Simulation summary

We ran r²SCAN on SrC2O2N2 (space group R3c) and found that its powder SHG coefficient is 2.27 pm/V, its d_max for E(2ω) ∥ E(ω) is 3.29 pm/V and its Miller δ is 0.281 pm/V.

We ran r²SCAN on RbIO3 (space group R3m) and found that its powder SHG coefficient is 8.46 pm/V, its d_max for E(2ω) ∥ E(ω) is 11.4 pm/V and its Miller δ is 0.682 pm/V.

We ran r²SCAN on hexagonal Ca4Mg3H14 (calcium magnesium hydride) (space group P-62m) and found that its powder SHG coefficient is 0.46 pm/V, its d_max for E(2ω) ∥ E(ω) is 0.67 pm/V and its Miller δ is 0.017 pm/V.

We ran r²SCAN on orthorhombic SrCaMgAs2 (strontium calcium magnesium arsenide) (space group Cmc2_1) and found that its powder SHG coefficient is 9.36 pm/V, its d_max for E(2ω) ∥ E(ω) is 13.3 pm/V and its Miller δ is 0.031 pm/V.

We ran r²SCAN on YAuSe2 (space group Pmn21) and found that its powder SHG coefficient is 21.6 pm/V, its d_max for E(2ω) ∥ E(ω) is 32.2 pm/V and its Miller δ is 0.051 pm/V.

When monoclinic Pb4Zr3TiO12 (PZT 75/25) (space group Pm) is calculated with r²SCAN, the powder SHG coefficient is 5.97 pm/V, the d_max for E(2ω) ∥ E(ω) is 9.38 pm/V and the Miller δ is 0.060 pm/V.

We ran r²SCAN on tetragonal CuAlSnSe4 (copper aluminum tin selenide) (space group I-4) and found that its powder SHG coefficient is 70.0 pm/V, its d_max for E(2ω) ∥ E(ω) is 95.6 pm/V and its Miller δ is 0.184 pm/V.

When YScO2S (space group P4mm) is calculated with r²SCAN, the powder SHG coefficient is 8.14 pm/V, the d_max for E(2ω) ∥ E(ω) is 17.5 pm/V and the Miller δ is 0.181 pm/V.

When BeCdSi2As4 (space group I-4) is calculated with r²SCAN, the powder SHG coefficient is 60.2 pm/V, the d_max for E(2ω) ∥ E(ω) is 82.2 pm/V and the Miller δ is 0.066 pm/V.

When orthorhombic MgV2O6 (magnesium metavanadate) (space group Amm2) is calculated with r²SCAN, the powder SHG coefficient is 1.23 pm/V, the d_max for E(2ω) ∥ E(ω) is 2.04 pm/V and the Miller δ is 0.091 pm/V.

We ran r²SCAN on orthorhombic Zn3CrN4 (zinc chromium nitride) (space group Pmn2_1) and found that its powder SHG coefficient is 26.2 pm/V, its d_max for E(2ω) ∥ E(ω) is 45.0 pm/V and its Miller δ is 0.056 pm/V.

When Ba2MgSb2 (space group Cmc21) is calculated with r²SCAN, the powder SHG coefficient is 6.02 pm/V, the d_max for E(2ω) ∥ E(ω) is 9.38 pm/V and the Miller δ is 0.013 pm/V.